We ran PET-MAD-S 1.6 (machine-learned potential) on PbCdSSe [P3m1, no. 156] and found that its volume of the conventional unit cell (4 atoms) is 99.70 Å³ and its volume per atom is 24.92 Å³.
When TaRuP [Pnma, no. 62] is calculated with PET-MAD-S 1.6 (machine-learned potential), the volume of the conventional unit cell (12 atoms) is 167.4 Å³ and the volume per atom is 13.95 Å³.
We ran r²SCAN+rVV10 on KNaPtTe2 [C2/m, no. 12] and found that its volume of the conventional unit cell is 589.6 Å³ and its number of atoms in the cell is 20.
When Co2PdFe [P21/m] is calculated with MACE-MPA-0 (machine-learned potential), the volume of the conventional unit cell (Z = 2) is 100.3 Å³ and the volume per atom is 12.54 Å³.
We ran DFT (PBEsol) on WC-type niobium mononitride [P-6m2, no. 187] and found that its volume of the conventional unit cell (Z = 1) is 21.19 Å³.
We ran DFT (PBEsol) on AsNO [Cc, no. 9] and found that its volume of the conventional unit cell (12 atoms) is 180.4 Å³ and its volume per atom is 15.03 Å³.
When NdB6 [Pm-3m] is calculated with r²SCAN0, the volume of the conventional unit cell is 69.79 Å³ and the number of formula units Z is 1.
We ran rev-vdW-DF2 on Pt3Se4Te2 [P3m1, no. 156] and found that its volume of the conventional unit cell (9 atoms) is 197.3 Å³.
We ran PET-OMat-S (machine-learned potential) on Fe2Co7Pt [P3m1, no. 156] and found that its volume of the conventional unit cell (10 atoms) is 116.8 Å³.
We ran DFT (PBEsol) on pyrite-type palladium diarsenide and found that its volume of the conventional unit cell (Z = 4) is 214.5 Å³.
When SrNbF6 [Fm-3m] is calculated with DFT (PBEsol), the volume of the conventional unit cell (32 atoms) is 669.6 Å³ and the volume per atom is 20.93 Å³.
When Mg2SnGeP4 [I-4] is calculated with hybrid DFT (HSE06), the volume of the conventional unit cell is 375.4 Å³ and the number of atoms in the cell is 16.
When Hf5Al3C [P63/mcm] is calculated with DFT (r2SCAN), the volume of the conventional unit cell (18 atoms) is 324.4 Å³.
When MoSi2-type Hf2Cu [I4/mmm, no. 139] is calculated with PET-OMat-S (machine-learned potential), the volume of the conventional unit cell (6 atoms) is 112.2 Å³.
We ran vdW-DF-cx on K2TaNbO6 [Fm-3m] and found that its volume of the conventional unit cell is 517.0 Å³ and its number of formula units Z is 4.
When MgTe (magnesium telluride) [P42/mmc, no. 131] is calculated with r²SCAN+rVV10, the volume of the conventional unit cell (Z = 2) is 137.5 Å³ and the volume per atom is 34.38 Å³.
We ran r²SCAN+rVV10 on Nb5Sn2Te2 [C2/m, no. 12] and found that its volume of the conventional unit cell is 382.0 Å³, its number of atoms in the cell is 18 and its volume per atom is 21.22 Å³.
We ran DFT (r2SCAN) on Fe2Si3 [P-3m1] and found that its volume of the conventional unit cell is 58.15 Å³ and its number of atoms in the cell is 5.
When Xe (xenon) [Fm-3m, no. 225] is calculated with SCAN+rVV10, the volume of the conventional unit cell (4 atoms) is 233.5 Å³.
When InGaZnO4 (IGZO) [R3m, no. 160] is calculated with DFT (PBE), the volume of the conventional unit cell (hexagonal axes) is 255.8 Å³ and the number of atoms in the cell is 21.
When Rb2SnCl4Br2 [I4/mmm] is calculated with DFT (r2SCAN), the volume of the conventional unit cell (Z = 2) is 560.8 Å³ and the volume per atom is 31.15 Å³.
When HgZnSeTe [Cc, no. 9] is calculated with DFT (PBEsol), the volume of the conventional unit cell is 448.1 Å³ and the number of formula units Z is 4.
When WMnNi2 [I4/mmm, no. 139] is calculated with DFT (r2SCAN), the volume of the conventional unit cell is 96.88 Å³ and the number of atoms in the cell is 8.
We ran hybrid DFT (HSE06) on TlLuTe2 [P63/mmc, no. 194] and found that its volume of the conventional unit cell (Z = 2) is 272.4 Å³.